Crystal, Symmetry, Case, Functional, Remark, Result
P6/mmm TaB2(10-12) on Fm-3m PbSe(100), -, -, r²SCAN+rVV10, this method failed a lab check: work of separation, work of separation W_sep 2.15 J/m2
tetragonal Y₄As₃Se, I4/mmm, -, r²SCAN, -, ⟨q_Bader⟩(Y) 1.81 e; ⟨q_Bader⟩(As) -1.90 e; ⟨q_Bader⟩(Se) -1.52 e
rhombohedral Ba₄CoI₂O₁₂, R3̄m, -, HSE06, -, calculated band gap Eg 3.0 eV
Fe6Ge5, C2/m, at 600 K, r²SCAN, -, force from third-order IFCs as % of that from second-order IFCs at classical thermal displacements 26; percentage contribution of four-phonon processes to the scattering of heat-carrying phonons 11; percent of lattice heat conduction due to interband phonon tunneling 41
orthorhombic YSc₂CuAl₃Ge₂(010), Amm2, film thickness 11.8 Å, r²SCAN, -, mean nearest-neighbor separation 2.641 Å; film thickness t from the outermost nuclear positions 10.45 Å; minimum atomic pair distance r_min 2.531 Å
tetragonal V₂CrPt₉, P4/mmm, -, r²SCAN, -, elastic tensor component C11 364 GPa; elastic tensor component C12 195 GPa; elastic tensor component C13 193 GPa; elastic tensor component C33 360 GPa; elastic tensor component C44 129 GPa; elastic tensor component C66 137 GPa
trigonal Au₆In₂Ga, P3̄m1, -, r²SCAN, -, "plasma frequency 5.55 eV; vF,rms 8.57 ×10⁵ m/s; product of resistivity and mean free path 14.8 ×10⁻¹⁶ Ω m²; minimum plasma frequency 4.88 eV; maximum Drude plasma frequency 5.86 eV; best-axis ρλ 13.4 ×10⁻¹⁶ Ω m²"
tetragonal Be₂Cd₂STe₃, P4̄m2, -, DD-RSH-CAM, -, calculated band gap Eg 2.0 eV
tetragonal MnRh₂O₆, P4₂/mnm, -, r²SCAN, -, ⟨μ_spin(Mn)⟩ within atomic spheres 2.44 μ_B
VS2, P63mc, -, rVV10, -, lowest ω_opt(Γ) (< 0 if imaginary) 30.77 cm^-1
C7H9ClN4O4S, P-1, -, r²SCAN+rVV10, -, bulk modulus B 18 GPa
TlBe2CrF8, R-3, -, r²SCAN+U, -, T_Curie 0.75 K; T_MFA 1.6 K; paramagnetic Curie temperature θp 1.6 K; spin-wave bandwidth 0.40 meV